C9H21P [P-1], H vacancy, site 2i at 0.21 0.45 0.49 / r2SCAN+rVV10 with HSE06 band edges / number of unpaired electrons per defect of charge +1 0.00 / number of unpaired electrons per defect of charge 0 1 / number of unpaired electrons per defect of charge -1 0.00
Co1 Fe2 Zn1 [P4/mmm, #123] / DFT (r2SCAN) / width of the photon-energy range with hyperbolic dispersion 0.00 eV / average imaginary part of the interband relative permittivity (800–2500 nm) 48